{"compound": "SrCu2TiS4", "space_group": "I222", "system": "at 3 GPa", "method": "PBEsol", "volume [Å³/atom]": 18.8}
{"compound": "SrMn3O4", "space_group": "C2/m", "method": "r2SCAN+U", "largest atomic moment [μB]": 4.24, "magnetisation [T]": 0.00, "lead of parallel spins over the best other order [meV per magnetic atom]": -70}